DFT results

Task: estimate the GGA-PBEsol result for cubic Pd₆ScNaO₈ (space group No. 200).
Answer: cell volume V 183.6 Å³, number of formula units Z 1 and volume per atom 11.47 Å³

Task: estimate the r2SCAN+rVV10 result for orthorhombic LiB₆C (space group No. 38).
Answer: cell volume V 237.1 Å³ and number of formula units Z 4